formula, symmetry, method, result
Y2Pd6B, R-3m, r2SCAN meta-GGA, "conventional cell volume (hexagonal axes, Z = 3) 436.9 Å³"
Ba-Mg-Al compound Ba2Mg15Al2, "R-3m, #166", r2SCAN meta-GGA, "conventional cell volume (hexagonal axes, Z = 3) 1457 Å³"
KAuICl, "Cm, #8", optB88-vdW, conventional cell volume (Z = 2) 345.9 Å³
Ag-Pt compound Ag5Pt, "Pmmm, #47", r2SCAN meta-GGA, conventional cell volume 101.0 Å³; number of formula units Z 1; volume per atom 16.83 Å³